First-principles data

When the lead bromide PbBr3 [C2/m] is calculated with rev-vdW-DF2, the conventional cell volume is 556.2 Å³ and the number of atoms in the cell is 16. When the magnesium sulfide MgS [P4_2/mnm] is calculated with DFT (PBEsol), the unit cell volume is 188.3 Å³ and the number of atoms in the cell is 8.